Simulation summary

We ran SCAN on HfN (P63/mmc) and found that its conventional cell volume (4 atoms) is 45.45 Å³.
When CoSb2-type IrN2 is calculated with GGA-PBEsol, the unit-cell volume (12 atoms) is 108.3 Å³.
When AgIn3As2Se2 (P-4m2) is calculated with PET-OMAD-S (machine-learned potential), the unit cell volume (8 atoms) is 222.5 Å³.
We ran rVV10 on C23H6F10O2S2 (P-1) and found that its conventional cell volume is 974.9 Å³ and its number of formula units Z is 2.
When Be2Ge2AsP3 (C2) is calculated with r2SCAN+rVV10, the volume of the conventional unit cell is 286.1 Å³ and the number of formula units Z is 2.
We ran r2SCAN+U on Nb2VO6 (P42/mnm) and found that its unit-cell volume is 207.9 Å³ and its number of atoms in the cell is 18.
We ran rev-vdW-DF2 on MoSSe (P-3m1) and found that its unit-cell volume (Z = 2) is 113.5 Å³.
When IrWO4 (I41md) is calculated with HSE, the cell volume is 263.4 Å³ and the number of formula units Z is 4.
We ran EAM (force field) on CoAg2Al2 (Fmmm) and found that its cell volume (20 atoms) is 313.3 Å³ and its volume per atom is 15.66 Å³.
When PbHfO4 (Cmmm) is calculated with r²SCAN, the cell volume (12 atoms) is 159.6 Å³.
When Li3LaCSe (P3m1) is calculated with PET-MAD-S 1.6+D3(BJ) (machine-learned potential), the unit cell volume is 92.32 Å³, the number of atoms in the cell is 6 and the volume per atom is 15.39 Å³.
We ran GGA-PBE on pyrite FeS2 and found that its cell volume (12 atoms) is 157.9 Å³.